Simulation summary

Compound; Space group; Method; Remark; Result
TlKO; C2/m, no. 12; HSE06+SOC; -; electrical conductivity per relaxation time σ/τ of the undoped material at 900 K 0.00011 ×10¹⁸ per Ω m s
LaLiGe2; Pnma, no. 62; HSE06+SOC; -; "σ_c/τ (undoped, 300 K) 49 ×10¹⁸ per Ω m s; σ_c/τ (undoped, 600 K) 50 ×10¹⁸ per Ω m s; σ_c/τ (undoped, 900 K) 51 ×10¹⁸ per Ω m s"
SrBaTe4; P4/nbm, no. 125; r²SCAN+SOC; The undoped crystal's own electrons and holes change the coefficient by 10 μV/K or more up to 10¹⁸ per cm³ at 600 K and up to 10¹⁹ at 900 K, and the second set's often at heavier doping and lower temperature too. Those values hang on the gap, and on giving electrons and holes the same relaxation time. r2SCAN usually makes a gap too narrow. HSE06 gives these bands a gap of 0.94 eV; "relaxation-time-normalized electrical conductivity of the undoped crystal parallel to the a axis at room temperature 4.8e-05 ×10¹⁸ per Ω m s; relaxation-time-normalized electrical conductivity of the undoped crystal parallel to the a axis at 600 K 0.045 ×10¹⁸ per Ω m s; relaxation-time-normalized electrical conductivity of the undoped crystal parallel to the a axis at 900 K 0.57 ×10¹⁸ per Ω m s; σ_c/τ (undoped, 300 K) 7.7e-06 ×10¹⁸ per Ω m s; σ_c/τ (undoped, 600 K) 0.0061 ×10¹⁸ per Ω m s; σ_c/τ (undoped, 900 K) 0.064 ×10¹⁸ per Ω m s"
Au2PtF6; P21/c, no. 14; r²SCAN+SOC; The undoped crystal's own electrons and holes change the coefficient by 10 μV/K or more up to 10¹⁹ per cm³ at 600 K and up to 10²⁰ at 900 K, and the second set's often at heavier doping and lower temperature too. Those values hang on the gap, and on giving electrons and holes the same relaxation time. r2SCAN usually makes a gap too narrow. HSE06 gives these bands a gap of 1.52 eV; "electrical conductivity per relaxation time σ/τ of the undoped material at room temperature 2.4e-05 ×10¹⁸ per Ω m s; electrical conductivity per relaxation time σ/τ of the undoped material at 600 K 0.031 ×10¹⁸ per Ω m s; electrical conductivity per relaxation time σ/τ of the undoped material at 900 K 0.41 ×10¹⁸ per Ω m s"
BiCuS2; Pnma; r²SCAN+SOC; The undoped crystal's own electrons and holes change the coefficient by 10 μV/K or more up to 10¹⁹ per cm³ at 600 K and up to 10²⁰ at 900 K, and the second set's often at heavier doping and lower temperature too. Those values, of which some even have their sign reversed, hang on the gap, and on giving electrons and holes the same relaxation time. r2SCAN usually makes a gap too narrow; "σ_c/τ (undoped, 300 K) 4.6e-05 ×10¹⁸ per Ω m s; σ_c/τ (undoped, 600 K) 0.027 ×10¹⁸ per Ω m s; σ_c/τ (undoped, 900 K) 0.26 ×10¹⁸ per Ω m s"
Mg3PN; P4/mbm, no. 127; r²SCAN+SOC; -; electrical conductivity per relaxation time σ/τ of the undoped material at 900 K 3.3e-05 ×10¹⁸ per Ω m s
LuAgSi; P-62m; r²SCAN+SOC; The undoped crystal's own electrons and holes change the coefficient by 10 μV/K or more up to 10²¹ per cm³ at 300 K, up to 10²¹ at 600 K and up to 10²¹ at 900 K, and the second set's often at heavier doping and lower temperature too. Those values, of which some even have their sign reversed, hang on the overlap, and on giving electrons and holes the same relaxation time. r2SCAN can close a real gap. HSE06 gives these bands no gap; "electrical conductivity per relaxation time σ/τ of the undoped material at room temperature 49 ×10¹⁸ per Ω m s; electrical conductivity per relaxation time σ/τ of the undoped material at 600 K 51 ×10¹⁸ per Ω m s; electrical conductivity per relaxation time σ/τ of the undoped material at 900 K 55 ×10¹⁸ per Ω m s"
SnSr2Te2S2; P21/m, no. 11; r²SCAN+SOC; The undoped crystal's own electrons and holes change the coefficient by 10 μV/K or more up to 10¹⁸ per cm³ at 600 K and up to 10¹⁹ at 900 K, and the second set's often at heavier doping and lower temperature too. Those values, of which some even have their sign reversed, hang on the gap, and on giving electrons and holes the same relaxation time. r2SCAN usually makes a gap too narrow. HSE06 gives these bands a gap of 0.87 eV; "electrical conductivity per relaxation time σ/τ of the undoped material at room temperature 6.3e-05 ×10¹⁸ per Ω m s; electrical conductivity per relaxation time σ/τ of the undoped material at 600 K 0.029 ×10¹⁸ per Ω m s; electrical conductivity per relaxation time σ/τ of the undoped material at 900 K 0.29 ×10¹⁸ per Ω m s"
AuSbF6; Fm-3m, no. 225; r²SCAN+SOC; The undoped crystal's own electrons and holes change the coefficient by 10 μV/K or more up to 10²⁰ per cm³ at 600 K and up to 10²⁰ at 900 K, and the second set's often at heavier doping and lower temperature too. Those values, of which some even have their sign reversed, hang on the gap, and on giving electrons and holes the same relaxation time. r2SCAN usually makes a gap too narrow. HSE06 gives these bands a gap of 1.70 eV; "electrical conductivity per relaxation time σ/τ of the undoped material at room temperature 0.0012 ×10¹⁸ per Ω m s; electrical conductivity per relaxation time σ/τ of the undoped material at 600 K 0.22 ×10¹⁸ per Ω m s; electrical conductivity per relaxation time σ/τ of the undoped material at 900 K 1.4 ×10¹⁸ per Ω m s"
AgYOTe; P4/nmm, no. 129; HSE06+SOC; -; "relaxation-time-normalized electrical conductivity of the undoped crystal parallel to the a axis at 900 K 5.3e-05 ×10¹⁸ per Ω m s; σ_c/τ (undoped, 900 K) 3.1e-05 ×10¹⁸ per Ω m s"
HfCuYS4; Imma, no. 74; HSE06+SOC; -; "relaxation-time-normalized electrical conductivity of the undoped crystal parallel to the a axis at 600 K 0.00030 ×10¹⁸ per Ω m s; relaxation-time-normalized electrical conductivity of the undoped crystal parallel to the a axis at 900 K 0.013 ×10¹⁸ per Ω m s; intrinsic σ/τ along b at 600 K 0.00018 ×10¹⁸ per Ω m s; intrinsic σ/τ along b at 900 K 0.0090 ×10¹⁸ per Ω m s; σ_c/τ (undoped, 600 K) 0.00018 ×10¹⁸ per Ω m s; σ_c/τ (undoped, 900 K) 0.0085 ×10¹⁸ per Ω m s"
Al4GaSb5; Imm2, no. 44; r²SCAN+SOC; The undoped crystal's own electrons and holes change the coefficient by 10 μV/K or more up to 10¹⁸ per cm³ at 900 K, and the second set's often at heavier doping and lower temperature too. Those values hang on the gap, and on giving electrons and holes the same relaxation time. r2SCAN usually makes a gap too narrow. HSE06 gives these bands a gap of 1.38 eV; "relaxation-time-normalized electrical conductivity of the undoped crystal parallel to the a axis at 600 K 0.00020 ×10¹⁸ per Ω m s; relaxation-time-normalized electrical conductivity of the undoped crystal parallel to the a axis at 900 K 0.014 ×10¹⁸ per Ω m s; intrinsic σ/τ along b at 600 K 0.00013 ×10¹⁸ per Ω m s; intrinsic σ/τ along b at 900 K 0.0094 ×10¹⁸ per Ω m s; σ_c/τ (undoped, 600 K) 0.00015 ×10¹⁸ per Ω m s; σ_c/τ (undoped, 900 K) 0.011 ×10¹⁸ per Ω m s"
IrGeP; Pmn21, no. 31; r²SCAN+SOC; The undoped crystal's own electrons and holes change the coefficient by 10 μV/K or more up to 10¹⁸ per cm³ at 300 K, up to 10¹⁹ at 600 K and up to 10²⁰ at 900 K, and the second set's often at heavier doping and lower temperature too. Those values hang on the gap, and on giving electrons and holes the same relaxation time. r2SCAN usually makes a gap too narrow. HSE06 gives these bands a gap of 0.45 eV; "electrical conductivity per relaxation time σ/τ of the undoped material at room temperature 0.088 ×10¹⁸ per Ω m s; electrical conductivity per relaxation time σ/τ of the undoped material at 600 K 1.1 ×10¹⁸ per Ω m s; electrical conductivity per relaxation time σ/τ of the undoped material at 900 K 4.2 ×10¹⁸ per Ω m s"
TmSb; Fm-3m; r²SCAN+SOC; The undoped crystal's own electrons and holes change the coefficient by 10 μV/K or more up to 10²¹ per cm³ at 300 K, up to 10²¹ at 600 K and up to 10²¹ at 900 K, and the second set's often at heavier doping and lower temperature too. Those values, of which some even have their sign reversed, hang on the overlap, and on giving electrons and holes the same relaxation time. r2SCAN can close a real gap. In the DFT code and without spin-orbit coupling, HSE06 gives these bands no gap; "electrical conductivity per relaxation time σ/τ of the undoped material at room temperature 120 ×10¹⁸ per Ω m s; electrical conductivity per relaxation time σ/τ of the undoped material at 600 K 120 ×10¹⁸ per Ω m s; electrical conductivity per relaxation time σ/τ of the undoped material at 900 K 120 ×10¹⁸ per Ω m s"
RhAsS4; C2/m, no. 12; HSE06+SOC; -; "largest principal value of the undoped σ/τ tensor at 900 K 0.0030 ×10¹⁸ per Ω m s; σ_2/τ (undoped, 900 K) 0.0017 ×10¹⁸ per Ω m s; relaxation-time-normalized conductivity at 900 K (undoped, third-highest principal value) 0.0012 ×10¹⁸ per Ω m s"
VAg5S4F2; Amm2, no. 38; r²SCAN+SOC; The undoped crystal's own electrons and holes change the coefficient by 10 μV/K or more up to 10¹⁹ per cm³ at 600 K and up to 10²⁰ at 900 K, and the second set's often at heavier doping and lower temperature too. Those values hang on the gap, and on giving electrons and holes the same relaxation time. r2SCAN usually makes a gap too narrow. HSE06 gives these bands a gap of 1.10 eV; "relaxation-time-normalized electrical conductivity of the undoped crystal parallel to the a axis at room temperature 0.00082 ×10¹⁸ per Ω m s; relaxation-time-normalized electrical conductivity of the undoped crystal parallel to the a axis at 600 K 0.13 ×10¹⁸ per Ω m s; relaxation-time-normalized electrical conductivity of the undoped crystal parallel to the a axis at 900 K 0.80 ×10¹⁸ per Ω m s; intrinsic σ/τ along b at room temperature 0.00058 ×10¹⁸ per Ω m s; intrinsic σ/τ along b at 600 K 0.12 ×10¹⁸ per Ω m s; intrinsic σ/τ along b at 900 K 0.94 ×10¹⁸ per Ω m s"
ε-V4Ag2O11; -; r²SCAN+SOC; The undoped crystal's own electrons and holes change the coefficient by 10 μV/K or more up to 10¹⁸ per cm³ at 600 K and up to 10²⁰ at 900 K, and the second set's often at heavier doping and lower temperature too. Those values, of which some even have their sign reversed, hang on the gap, and on giving electrons and holes the same relaxation time. r2SCAN usually makes a gap too narrow. HSE06 gives these bands a gap of 1.87 eV; "electrical conductivity per relaxation time σ/τ of the undoped material at 600 K 0.0067 ×10¹⁸ per Ω m s; electrical conductivity per relaxation time σ/τ of the undoped material at 900 K 0.12 ×10¹⁸ per Ω m s"
HgCdSe2; Cm; HSE06+SOC; -; "largest principal value of the undoped σ/τ tensor at room temperature 3.7e-05 ×10¹⁸ per Ω m s; largest principal value of the undoped σ/τ tensor at 600 K 0.019 ×10¹⁸ per Ω m s; largest principal value of the undoped σ/τ tensor at 900 K 0.20 ×10¹⁸ per Ω m s; σ_2/τ (undoped, 300 K) 3.5e-05 ×10¹⁸ per Ω m s; σ_2/τ (undoped, 600 K) 0.019 ×10¹⁸ per Ω m s; σ_2/τ (undoped, 900 K) 0.19 ×10¹⁸ per Ω m s"
BaAg2SiSe4; I222; r²SCAN+SOC; The undoped crystal's own electrons and holes change the coefficient by 10 μV/K or more up to 10¹⁸ per cm³ at 900 K, and the second set's often at heavier doping and lower temperature too. Those values hang on the gap, and on giving electrons and holes the same relaxation time. r2SCAN usually makes a gap too narrow. HSE06 gives these bands a gap of 1.23 eV; "relaxation-time-normalized electrical conductivity of the undoped crystal parallel to the a axis at 600 K 0.0020 ×10¹⁸ per Ω m s; relaxation-time-normalized electrical conductivity of the undoped crystal parallel to the a axis at 900 K 0.042 ×10¹⁸ per Ω m s; intrinsic σ/τ along b at 600 K 0.0015 ×10¹⁸ per Ω m s; intrinsic σ/τ along b at 900 K 0.032 ×10¹⁸ per Ω m s; σ_c/τ (undoped, 600 K) 0.00093 ×10¹⁸ per Ω m s; σ_c/τ (undoped, 900 K) 0.020 ×10¹⁸ per Ω m s"
Pt3Ta2S8; Pbam, no. 55; r²SCAN+SOC; The undoped crystal's own electrons and holes change the coefficient by 10 μV/K or more up to 10¹⁸ per cm³ at 600 K and up to 10¹⁹ at 900 K, and the second set's often at heavier doping and lower temperature too. Those values, of which some even have their sign reversed, hang on the gap, and on giving electrons and holes the same relaxation time. r2SCAN usually makes a gap too narrow; "relaxation-time-normalized electrical conductivity of the undoped crystal parallel to the a axis at 600 K 0.0014 ×10¹⁸ per Ω m s; relaxation-time-normalized electrical conductivity of the undoped crystal parallel to the a axis at 900 K 0.032 ×10¹⁸ per Ω m s; intrinsic σ/τ along b at 600 K 0.0011 ×10¹⁸ per Ω m s; intrinsic σ/τ along b at 900 K 0.023 ×10¹⁸ per Ω m s; σ_c/τ (undoped, 600 K) 0.0076 ×10¹⁸ per Ω m s; σ_c/τ (undoped, 900 K) 0.18 ×10¹⁸ per Ω m s"
Zn2BaP2; I4/mmm, no. 139; r²SCAN+SOC; The undoped crystal's own electrons and holes change the coefficient by 10 μV/K or more up to 10¹⁸ per cm³ at 300 K, up to 10¹⁹ at 600 K and up to 10²⁰ at 900 K, and the second set's often at heavier doping and lower temperature too. Those values, of which some even have their sign reversed, hang on the gap, and on giving electrons and holes the same relaxation time. r2SCAN usually makes a gap too narrow. HSE06 gives these bands a gap of 0.53 eV; "electrical conductivity per relaxation time σ/τ of the undoped material at room temperature 0.091 ×10¹⁸ per Ω m s; electrical conductivity per relaxation time σ/τ of the undoped material at 600 K 0.85 ×10¹⁸ per Ω m s; electrical conductivity per relaxation time σ/τ of the undoped material at 900 K 2.4 ×10¹⁸ per Ω m s"
ZnAs2; P21/c; HSE06+SOC; -; "electrical conductivity per relaxation time σ/τ of the undoped material at 600 K 0.00063 ×10¹⁸ per Ω m s; electrical conductivity per relaxation time σ/τ of the undoped material at 900 K 0.022 ×10¹⁸ per Ω m s"
Sc2OSe2; C2/m, no. 12; HSE06+SOC; -; "largest principal value of the undoped σ/τ tensor at 900 K 5.8e-05 ×10¹⁸ per Ω m s; σ_2/τ (undoped, 900 K) 4.1e-05 ×10¹⁸ per Ω m s; relaxation-time-normalized conductivity at 900 K (undoped, third-highest principal value) 2.5e-05 ×10¹⁸ per Ω m s"
Zn2TeS; Cm, no. 8; r²SCAN+SOC; -; electrical conductivity per relaxation time σ/τ of the undoped material at 900 K 0.00038 ×10¹⁸ per Ω m s
InCuY2S4; Cmcm, no. 63; HSE06+SOC; -; "relaxation-time-normalized electrical conductivity of the undoped crystal parallel to the a axis at 900 K 0.0025 ×10¹⁸ per Ω m s; intrinsic σ/τ along b at 900 K 0.0012 ×10¹⁸ per Ω m s; σ_c/τ (undoped, 900 K) 0.00032 ×10¹⁸ per Ω m s"
AuAsS; Pca21, no. 29; r²SCAN+SOC; The undoped crystal's own electrons and holes change the coefficient by 10 μV/K or more up to 10¹⁸ per cm³ at 600 K and up to 10¹⁹ at 900 K, and the second set's often at heavier doping and lower temperature too. Those values hang on the gap, and on giving electrons and holes the same relaxation time. r2SCAN usually makes a gap too narrow. HSE06 gives these bands a gap of 0.84 eV; "relaxation-time-normalized electrical conductivity of the undoped crystal parallel to the a axis at room temperature 0.00012 ×10¹⁸ per Ω m s; relaxation-time-normalized electrical conductivity of the undoped crystal parallel to the a axis at 600 K 0.056 ×10¹⁸ per Ω m s; relaxation-time-normalized electrical conductivity of the undoped crystal parallel to the a axis at 900 K 0.56 ×10¹⁸ per Ω m s; intrinsic σ/τ along b at room temperature 7.6e-05 ×10¹⁸ per Ω m s; intrinsic σ/τ along b at 600 K 0.039 ×10¹⁸ per Ω m s; intrinsic σ/τ along b at 900 K 0.41 ×10¹⁸ per Ω m s"
NdTe2; P4/nmm, no. 129; r²SCAN+SOC; The undoped crystal's own electrons and holes change the coefficient by 10 μV/K or more up to 10²⁰ per cm³ at 300 K, up to 10²¹ at 600 K and up to 10²¹ at 900 K, and the second set's often at heavier doping and lower temperature too. Those values, of which some even have their sign reversed, hang on the overlap, and on giving electrons and holes the same relaxation time. r2SCAN can close a real gap; "electrical conductivity per relaxation time σ/τ of the undoped material at room temperature 430 ×10¹⁸ per Ω m s; electrical conductivity per relaxation time σ/τ of the undoped material at 600 K 430 ×10¹⁸ per Ω m s; electrical conductivity per relaxation time σ/τ of the undoped material at 900 K 430 ×10¹⁸ per Ω m s"
Pt4SrP6; C2/c, no. 15; r²SCAN+SOC; The undoped crystal's own electrons and holes change the coefficient by 10 μV/K or more up to 10¹⁸ per cm³ at 600 K and up to 10¹⁹ at 900 K, and the second set's often at heavier doping and lower temperature too. Those values, of which some even have their sign reversed, hang on the gap, and on giving electrons and holes the same relaxation time. r2SCAN usually makes a gap too narrow. HSE06 gives these bands a gap of 0.84 eV; "largest principal value of the undoped σ/τ tensor at room temperature 5.6e-05 ×10¹⁸ per Ω m s; largest principal value of the undoped σ/τ tensor at 600 K 0.042 ×10¹⁸ per Ω m s; largest principal value of the undoped σ/τ tensor at 900 K 0.48 ×10¹⁸ per Ω m s; σ_2/τ (undoped, 300 K) 4.2e-05 ×10¹⁸ per Ω m s; σ_2/τ (undoped, 600 K) 0.033 ×10¹⁸ per Ω m s; σ_2/τ (undoped, 900 K) 0.38 ×10¹⁸ per Ω m s"
Sr3SiO; Imma, no. 74; r²SCAN+SOC; The undoped crystal's own electrons and holes change the coefficient by 10 μV/K or more up to 10¹⁸ per cm³ at 600 K and up to 10¹⁹ at 900 K, and the second set's often at heavier doping and lower temperature too. Those values hang on the gap, and on giving electrons and holes the same relaxation time. r2SCAN usually makes a gap too narrow. HSE06 gives these bands a gap of 0.58 eV; "electrical conductivity per relaxation time σ/τ of the undoped material at room temperature 0.00078 ×10¹⁸ per Ω m s; electrical conductivity per relaxation time σ/τ of the undoped material at 600 K 0.099 ×10¹⁸ per Ω m s; electrical conductivity per relaxation time σ/τ of the undoped material at 900 K 0.65 ×10¹⁸ per Ω m s"
Zr2Ni2InBi; I-42d; HSE06+SOC; -; "relaxation-time-normalized electrical conductivity of the undoped crystal parallel to the a axis at room temperature 0.00028 ×10¹⁸ per Ω m s; relaxation-time-normalized electrical conductivity of the undoped crystal parallel to the a axis at 600 K 0.10 ×10¹⁸ per Ω m s; relaxation-time-normalized electrical conductivity of the undoped crystal parallel to the a axis at 900 K 0.97 ×10¹⁸ per Ω m s; σ_c/τ (undoped, 300 K) 0.00024 ×10¹⁸ per Ω m s; σ_c/τ (undoped, 600 K) 0.098 ×10¹⁸ per Ω m s; σ_c/τ (undoped, 900 K) 0.88 ×10¹⁸ per Ω m s"
Ir3ScSi7; R-3c, no. 167; HSE06+SOC; -; "relaxation-time-normalized electrical conductivity of the undoped crystal parallel to the a axis at room temperature 3.2 ×10¹⁸ per Ω m s; relaxation-time-normalized electrical conductivity of the undoped crystal parallel to the a axis at 600 K 5.5 ×10¹⁸ per Ω m s; relaxation-time-normalized electrical conductivity of the undoped crystal parallel to the a axis at 900 K 8.4 ×10¹⁸ per Ω m s; σ_c/τ (undoped, 300 K) 2.9 ×10¹⁸ per Ω m s; σ_c/τ (undoped, 600 K) 4.7 ×10¹⁸ per Ω m s; σ_c/τ (undoped, 900 K) 6.7 ×10¹⁸ per Ω m s"
Nb3TiO6; R-3, no. 148; HSE06+SOC; -; "relaxation-time-normalized electrical conductivity of the undoped crystal parallel to the a axis at 900 K 0.0035 ×10¹⁸ per Ω m s; σ_c/τ (undoped, 900 K) 0.0012 ×10¹⁸ per Ω m s"